We ran DFT-r2SCAN on Ca₁₂Gd₅ZrTiTa₅O₃₆ [No. 2] and found that its unit cell volume (60 atoms) is 786.0 Å³.

When KF₃ [No. 127] is calculated with r²SCAN+rVV10, the unit cell volume (8 atoms) is 121.3 Å³.

When Ba₂ZnP₂ [No. 72] is calculated with r²SCAN+rVV10, the unit cell volume is 564.4 Å³, the number of formula units Z is 4 and the volume per atom is 28.22 Å³.

We ran PET-OMAD-S (machine-learned potential) on ZrSi [No. 194] and found that its unit cell volume (4 atoms) is 79.65 Å³.